Crystal; Symmetry; System; Method; Remark; Result
ThPa₄O₁₀; R-3m; -; DFT-r2SCAN; -; largest sphere-integrated spin magnetic moment 0.66 μ_B
LaMg₁₆Al₁₂; I-43m; -; DFT-r2SCAN; -; "400–700 nm absorption cross section per volume of a sphere in water in the small-particle limit 7.0 μm²/μm³; 700–1350 nm absorption cross section per volume of a sphere in water in the small-particle limit 2.1 μm²/μm³"
Ba₃Ta₂O₃S₄; P6₃; -; SevenNet-0 (machine-learned potential); -; cell volume per atom 24 Å3/atom
IrOF₂; Pca2₁; -; DFT-HSE06; -; calculated band gap 0.7 eV
Ti₂AlC MAX phase; -; -; DFT-r2SCAN; -; E_f -0.8 eV/atom
Y₂Hf₃Zn₂; R3m; -; DFT-r2SCAN; -; "imaginary part of the interband dielectric function at 0.5 eV 63; imaginary part of the interband dielectric function at 0.75 eV 49; imaginary part of the interband dielectric function at 1 eV 37; imaginary part of the interband dielectric function at 1.25 eV 29; imaginary part of the interband dielectric function at 1.5 eV 24; imaginary part of the interband dielectric function at 2 eV 22"
In₃GaTe₂Se₂; R3m; neutral selenium antisite on the tellurium site (site 1 of 2), 32-atom host supercell; HSE06+D3(BJ); -; "calculated largest E_g near the Fermi energy 0.573 eV; calculated highest occupied to lowest unoccupied eigenvalue gap 0.573 eV"
Ta₃NbCo₂; Fmm2; -; DFT-r2SCAN; -; "ω_p 3.54 eV; square root of the mean-square Fermi velocity 3.06 ×10⁵ m/s; product of resistivity and mean free path 13.0 ×10⁻¹⁶ Ω m²; ħω_p,min 3.48 eV; ħω_p (max) 3.64 eV; ρλ product along the best axis 12.4 ×10⁻¹⁶ Ω m²"
ScFeNi₂C; P4/mmm; -; DFT-r2SCAN; -; "main component V_zz of the EFG tensor at Ni -1.58 ×10²¹ V/m²; asymmetry parameter of the electric field gradient at Ni 0.57; size of the Ni NMR quadrupolar coupling C_Q 6.21 MHz; highest zero-field quadrupole resonance frequency of the Ni nuclei 3.27 MHz; main component V_zz of the EFG tensor at C -0.55 ×10²¹ V/m²; asymmetry parameter of the electric field gradient at C 0.00"
lithium tetrathiophosphate(110) surface; Pmn2₁; top layer Li, then S, Li and S, from the bulk band edges; DFT-r2SCAN; -; VBM depth below vacuum 6.0 eV
PtPd2Ge4; R-3m; Ni substituting for Pt, 1 in 4; DFT-HSE06; -; near-Fermi-level density of states (DOS, window half-width ≈ 0.4 eV) 0.308 states/eV per atom
ZrPt₃Al₂(10-14) surface; P6₃/mmc; top layer Al, then Pt; DFT-r2SCAN; -; azimuthally averaged tensile surface stress 2.6 N/m
Sr₃Fe₂Si₃O₁₂; Ia-3d; -; r2SCAN+U; -; E_f -2.9 eV/atom
Fe3Zn5; Cmmm; -; DFT-r2SCAN; -; "ħω_p (intraband, unscreened) 6.18 eV; lowest principal unscreened plasma frequency 5.69 eV; lowest plasmon energy 14.39 eV; LSPR quality factor −ε′/ε″ (λ = 633 nm) 0.30; solar-weighted absorptance of an optically thick sample 37 %; luminous transmittance of a 10 nm thick film 32 %"
AlAsS₂; P2/c; external pressure of 6 GPa; PET-OMAD-S (machine-learned potential); -; cell volume per atom 18 Å3/atom
cordylite-(Ce) NaBaCe₂(CO₃)₄F; -; -; r2SCAN+U; -; "maximum phonon wavenumber 1553 cm-1; frequency of the highest longitudinal optical (LO) mode at the Γ point 1553 cm-1; mean phonon frequency 511 cm-1; Debye temperature from the mean phonon frequency 980 K; largest phonon DOS gap 303 cm-1; vibrational energy at 0 K 95.0 meV per atom"
β-MoGe2; I4/mmm; holes; r2SCAN + spin-orbit coupling; The undoped crystal's own electrons and holes change the coefficient by 10 μV/K or more up to 10²⁰ per cm³ at 300 K, up to 10²¹ at 600 K and up to 10²¹ at 900 K, and the second set's often at heavier doping and lower temperature too. Those values, of which some even have their sign reversed, hang on the overlap, and on giving electrons and holes the same relaxation time. HSE06 gives these bands no gap; "thermopower at 600 K for a doping level of 1e+18 cm⁻³ -26 μV K⁻¹; thermopower at 600 K for a doping level of 1e+19 cm⁻³ -26 μV K⁻¹; thermopower at 600 K for a doping level of 1e+20 cm⁻³ -22 μV K⁻¹; thermopower at 600 K for a doping level of 1e+21 cm⁻³ 17 μV K⁻¹"
RhPCl₂; P3m1; sheet, number of layers: 3; PET-OMat-S+D3(BJ) (machine-learned potential); -; cleavage energy E_cl 0.2 J m⁻²
IrNi; Pmmn; on the lattice of IrRh; DFT-PBEsol; -; "near-Fermi-level density of states (DOS, window half-width ≈ 0.2 eV) 1.512 states/eV per atom; mean Fermi velocity ⟨v_F⟩ 2.426 10⁵ m/s; free-carrier plasma energy averaged over all directions 4.961 eV; orientationally averaged ρλ figure of merit 6.517 10⁻¹⁶ Ω m²"
BaPd₂P₂; P4/mmm; -; DFT-r2SCAN; -; "main component V_zz of the EFG tensor at Ba -5.85 ×10²¹ V/m²; asymmetry parameter of the electric field gradient at Ba 0.00; size of the Ba NMR quadrupolar coupling C_Q 33.4 MHz; highest zero-field quadrupole resonance frequency of the Ba nuclei 16.7 MHz; main component V_zz of the EFG tensor at P 3.75 ×10²¹ V/m²; asymmetry parameter of the electric field gradient at P 0.00"
dirubidium disulfide; P-62m; electrons; HSE06 + spin-orbit coupling; -; "thermopower at 300 K for a doping level of 1e+18 cm⁻³ -451 μV K⁻¹; thermopower at 300 K for a doping level of 1e+19 cm⁻³ -258 μV K⁻¹; thermopower at 300 K for a doping level of 1e+20 cm⁻³ -98 μV K⁻¹; thermopower at 300 K for a doping level of 1e+21 cm⁻³ -41 μV K⁻¹"
Sr₂CaP₂; Ibam; hydrogen at an interstitial site; DD-RSH-CAM; -; "(-/+) charge transition level above the VBM 1.11 eV; (-/+) charge transition level below the CBM 1.13 eV"
Zr₂Ge; Pnma; -; DFT-r2SCAN; -; "4d orbital population per Zr atom (occupied states) 3.1; barycentre of the filled part of the Zr 4d band referenced to the Fermi energy -1.55 eV; 4s orbital population per Ge atom (occupied states) 1.3; barycentre of the filled part of the Ge 4s band referenced to the Fermi energy -8.74 eV; 4p orbital population per Ge atom (occupied states) 3.1; barycentre of the filled part of the Ge 4p band referenced to the Fermi energy -2.64 eV"
LaPd₂Au₄; I4/mmm; -; WC; doubtful: it includes the strain energy of another functional's geometry; E_f -0.5 eV/atom
C₁₀H₁₄O₅; P-1; -; r2SCAN+rVV10; -; energy separation between the two highest valence bands 0.00 eV
Si₄O₇; R-3; -; r2SCAN+U; -; magnetization M 0.0 μ_B/atom
LaPd₇As₂(100) surface; I4/mmm; slab thickness = 8.3 Å; HISS; -; calculated band gap 0.0 eV
LaGa₂P₃; I-4m2; -; r2SCAN+rVV10; -; E_f -0.6 eV/atom
CrGeO₅; P4/n; -; DFT-HSE06; -; calculated band gap 2.2 eV
RhCuF6; C2/m; C2/m order with 100% unlike pairs; OFR2; -; "near-Fermi-level density of states (DOS, window half-width ≈ 0.4 eV) 0.511 states/eV per atom; spin polarisation of the electronic states near the Fermi level -75.84 %; largest on-site spin moment 0.768 μ_B"
Sr₂Cu₃O₅; Cmmm; +1.6% strain along [100], no Poisson relaxation; DFT-HSE06; -; "near-Fermi-level density of states (DOS, window half-width ≈ 0.2 eV) 0.258 states/eV per atom; strain energy 2.725 meV per atom; stress along the uniaxial loading direction (positive for tension) 3.942 GPa"
AcGa3(BO3)4; R32; -; DFT-r2SCAN; -; "electron DOS effective mass 0.55 m0; N_c at 300 K 1e+19 cm^-3; energy difference between the first and second conduction bands 1.74 eV; effective mass of a hole (m*_h) 3.8 m0; m*_DOS,h 4.8 m0; effective density of states in the valence band at 300 K 2.7e+20 cm^-3"